Computed values

ZnInGaTe3S (P1); r²SCAN+rVV10; elastic tensor component C24: -5.7 GPa; elastic tensor component C25: 0.2 GPa; elastic tensor component C26: 3.3 GPa; elastic tensor component C34: -4.7 GPa; elastic tensor component C35: 4.6 GPa; elastic tensor component C36: -0.4 GPa
C16H15NOS (P1); r²SCAN+rVV10; occupation n_2p per C atom: 2.8; C 2p-band center vs. VBM (occupied states): -5.19 eV; occupation n_1s per H atom: 0.7; H 1s-band center vs. VBM (occupied states): -5.83 eV; occupation n_2p per O atom: 4.6; O 2p-band center vs. VBM (occupied states): -3.84 eV
reidite (zirconium(IV) silicate), F_O center; r²SCAN with HSE06 band edges (remark: further charges may be stable); E_ZPL (hole capture, initial charge 0): 4.76 eV; d_FC (hole capture, initial charge state 0): 0.87 eV; ⟨ħω⟩ (h⁺ capture, initial q = 0): 82 meV; HR factor S, lower limit (h⁺ capture, charge state 0): 10.7; crossing-point barrier for nonradiative multiphonon hole capture by the center in charge state 0: 4.34 eV; PL peak position for radiative hole capture by the 0 charge state: 3.89 eV
Ni2CuAl (I4/mmm); DFT (r2SCAN); reflectance at 450 nm: 51 %; reflectance at 550 nm: 56 %; reflectance at 633 nm: 62 %; reflectance at 650 nm: 63 %
ScPd4AlGa2 (P4/mmm); r²SCAN+D3(BJ)-ATM; formation enthalpy: -0.8 eV per atom
MgCd3S2Se2 (R-3m); SevenNet-l3i5 (machine-learned potential) (remark: without LO-TO splitting); highest-frequency Γ mode without LO–TO splitting: 257 cm^-1
InCrGaF6 (C2); PBEsol+SOC; largest local spin magnetic moment μ_spin: 3.674 μ_B; max. abs. orbital moment on a single atom: 0.018 μ_B
Y2Rh3Si (R-3m), neutral Si_Rh center, 24-atom cell; hybrid DFT (HSE06); density of states within about 0.4 eV of the Fermi energy: 0.400 states/eV per atom
Rb2LiPtF5 (P4/mmm); hybrid DFT (HSE06); computed lowest direct bandgap: 4.56 eV
6H-barium ruthenium trioxide; MS0; density of states within about 0.4 eV of the Fermi energy: 0.622 states/eV per atom
Cu2SiTe3 (Imm2); hybrid DFT (HSE06); density of states within about 0.2 eV of the Fermi energy: 0.043 states/eV per atom
HfTiO4 (hafnium titanate) (I41md), +3.6% uniaxial strain along [001], other dimensions held; hybrid DFT (HSE06); computed electronic band gap: 3.9 eV; vs experiment: HfTiO4 (orthorhombic, Pbcn): optical gap 3.42 eV (film, as deposited, indirect allowed transition, XPS Hf:Ti 0.48:0.52, optical absorption)